Calculated properties

* Zr2Rh (space group I4/mcm), -2.25% biaxial strain in the (001) plane, other dimensions held: GGA-PBEsol lowest ω_opt(Γ) (< 0 if imaginary) 99.81 cm^-1